Simulation summary

antifluorite lithium selenide, -2% biaxial strain parallel to (111) by PBEsol => energy relative to the unstrained cell 4.143 meV/atom, mean in-plane stress, positive in tension -1.796 GPa
PdCo3GeSi3 (space group R3, #146), -1.2% [0001] uniaxial strain by MACE-MPA-0 (machine-learned potential) => energy relative to the unstrained cell 1.352 meV/atom, uniaxial stress, positive in tension -3.039 GPa
fluorite-type mercury(II) fluoride, -1.6% [111] uniaxial strain by MACE-MPA-0 (machine-learned potential) => energy relative to the unstrained cell 0.194 meV/atom, uniaxial stress, positive in tension -0.249 GPa
ceria (CeO2) (space group Fm-3m), -2% biaxial strain in the (001) plane by SevenNet-0 (machine-learned potential) => energy relative to the unstrained cell 11.15 meV/atom, mean in-plane stress, positive in tension -6.580 GPa
cubic rubidium selenide, +1.5% biaxial strain parallel to (001) by MS2 => energy relative to the unstrained cell 1.327 meV/atom, mean in-plane stress, positive in tension 0.423 GPa
B2NAs (space group P-4m2, #115), -1.5% [110] uniaxial strain by revPBE => energy relative to the unstrained cell 2.231 meV/atom, uniaxial stress, positive in tension -4.908 GPa
sodium azide (space group R-3m, #166), +1% [11-20] uniaxial strain by SevenNet-0 (machine-learned potential) => energy relative to the unstrained cell 0.134 meV/atom, uniaxial stress, positive in tension 0.285 GPa
GaAlN2 (space group P3m1), +2.4% biaxial strain in the (0001) plane, other dimensions held by PET-OMat-S (machine-learned potential) => energy relative to the unstrained cell 17.63 meV/atom, mean in-plane stress, positive in tension 9.995 GPa
2H-tungsten diselenide, +3% [11-20] uniaxial strain by CHGNet 0.3.0+D3(BJ) (machine-learned potential) => energy relative to the unstrained cell 6.249 meV/atom, uniaxial stress, positive in tension 3.116 GPa
rock salt NaCl (space group Fm-3m, #225), uniaxial ε_[110] = +1.6%, ε_⊥ = 0 by PBEsol => energy relative to the unstrained cell 0.394 meV/atom, uniaxial stress, positive in tension 0.706 GPa
zirconium platinum germanide ZrPtGe (space group F-43m, #216), +1% biaxial strain parallel to (111) by MACE-MPA-0 (machine-learned potential) => energy relative to the unstrained cell 3.321 meV/atom, mean in-plane stress, positive in tension 2.655 GPa
zinc blende ZnO, -1% biaxial strain parallel to (001) by PET-OMAD-S+D3(BJ) (machine-learned potential) => energy relative to the unstrained cell 0.652 meV/atom, mean in-plane stress, positive in tension -0.938 GPa
AlBaGeH (space group P3m1, #156), -1% biaxial strain parallel to (0001) by CHGNet 0.3.0+D3(BJ) (machine-learned potential) => energy relative to the unstrained cell 1.234 meV/atom, mean in-plane stress, positive in tension -0.891 GPa
2H-silicon carbide (space group P6_3mc, #186), -1.2% [0001] uniaxial strain by revPBE => energy relative to the unstrained cell 2.523 meV/atom, uniaxial stress, positive in tension -6.246 GPa
rhombohedral barium titanium oxide (space group R3m, #160), +1% biaxial strain parallel to (0001) by rigid-ion Morse (force field) (remark: doubtful) => energy relative to the unstrained cell 2.912 meV/atom, mean in-plane stress, positive in tension 3.590 GPa
Ag (space group Fm-3m), -1.5% biaxial strain in the (001) plane by CHGNet 0.3.0 (machine-learned potential) => energy relative to the unstrained cell 1.165 meV/atom, mean in-plane stress, positive in tension -0.793 GPa
ZrS3 (space group P21/m), -1% biaxial strain in the (001) plane by GFN1-xTB (tight binding) (remark: doubtful: it relaxed to a cell whose proportions differ from the given one's by over 8%) => energy relative to the unstrained cell 1.400 meV/atom, mean in-plane stress, positive in tension -1.209 GPa
HgK4CS (space group R3m, #160), (0001) biaxial strain, ε_∥ = +2%, ε_⊥ = 0 by PBEsol => energy relative to the unstrained cell 1.806 meV/atom, mean in-plane stress, positive in tension 0.846 GPa
SrGaSiH (space group P3m1), -2% biaxial strain in the (0001) plane by PET-MAD-S 1.6 (machine-learned potential) => energy relative to the unstrained cell 7.234 meV/atom, mean in-plane stress, positive in tension -3.215 GPa
AlBN2 (space group R3m, #160), -0.8% biaxial strain parallel to (0001) by optB88-vdW => energy relative to the unstrained cell 1.891 meV/atom, mean in-plane stress, positive in tension -4.622 GPa
InTi2C MAX phase, -1% biaxial strain parallel to (0001) by PET-OMat-S (machine-learned potential) => energy relative to the unstrained cell 3.082 meV/atom, mean in-plane stress, positive in tension -3.342 GPa
ordered Si0.5Ge0.5 (space group Pmma, #51), -1% biaxial strain parallel to (001) by PBE => energy relative to the unstrained cell 2.053 meV/atom, mean in-plane stress, positive in tension -1.484 GPa
cubic zinc(II) sulfide, -1% biaxial strain parallel to (001) by PBEsol => energy relative to the unstrained cell 1.291 meV/atom, mean in-plane stress, positive in tension -0.966 GPa
LiF (space group Fm-3m), +1% biaxial strain in the (111) plane by PET-MAD-S 1.6 (machine-learned potential) => energy relative to the unstrained cell 0.843 meV/atom, mean in-plane stress, positive in tension 1.645 GPa